DFT results

orthorhombic barium palladium arsenide (Ba3Pd2As3) (Cmcm) / r2SCAN+rVV10 / distance between nearest arsenic atoms 2.51 Å / Pd–As nearest-neighbor distance 2.59 Å / Ba–Pd nearest-neighbor distance 3.23 Å / Ba–As nearest-neighbor distance 3.28 Å
ZnIn2Se4(100) [I-4] on top of Cu2HgGeS4(001) [I-42m] / r2SCAN+rVV10 with HSE06 band edges / Ev(ZnIn2Se4) - Ev(Cu2HgGeS4) -1.73 eV / Ec(ZnIn2Se4) - Ec(Cu2HgGeS4) -1.00 eV
tetragonal CuIn2PSe2 (I-4m2) / PET-OMat-S (machine-learned potential) / bulk modulus B 55 GPa
BaCaSb4 (Pm), (10-2) surface, ending in Sb over Sb and Ba / r2SCAN+rVV10 / work function φ 3.3 eV
monoclinic strontium cobalt rhodium oxide (Sr3CoRhO6) (C2/c) / r2SCAN+U / K/G 2.11 / longitudinal elastic wave velocity (vl) 5.69 km/s / vt 3.07 km/s / Debye sound velocity vD 3.42 km/s / Debye temperature (ΘD) 429 K / minimum lattice thermal conductivity 1.2 W/(m K)
rhombohedral indium(II) sulfide (R3m), carriers: electrons / a model fitted to full electron-phonon transport (PBEsol, on bands fitted to HSE06's) / peak directionally averaged thermoelectric power factor for electrons, predicted by a model fit to full matrix elements 7.1 μW/(cm K²)
hexagonal intermetallic MgHfZn4 (P6/mmm) / DFT-r2SCAN / elastic stiffness C11 207 GPa / elastic stiffness C12 47.6 GPa / elastic stiffness C13 30.3 GPa / elastic stiffness C33 135 GPa / elastic stiffness C44 33.4 GPa
orthorhombic zirconium(IV) oxide (Pca21), conduction electrons / r2SCAN+SOC / S (900 K, doping 1e+18 cm⁻³) -857 uV/K / S (900 K, doping 1e+19 cm⁻³) -658 uV/K / S (900 K, doping 1e+20 cm⁻³) -460 uV/K / S (900 K, doping 1e+21 cm⁻³) -262 uV/K
tetragonal magnesium mercury zinc selenide (MgHgZn2Se4) (I-42m), lithium at the mercury position (Li_Hg) / r2SCAN+rVV10 with HSE06 band edges (remark: further charges may be stable) / no-phonon line energy for electron trapping by the defect in charge state 0 1.75 eV
tetragonal yttrium rhodium nickel boride (YRh2NiB) (P4/mmm), +2% uniaxial strain parallel to [100] / DFT (LDA) / computed electronic band gap 0.0 eV
rhombohedral BaCo2(PO4)2 (R-3) / DFT-HSE06 / computed Eg (direct) 4.29 eV
triclinic GaPSe3S (P1) / r2SCAN+rVV10 and r2SCAN / average LO phonon energy 28 meV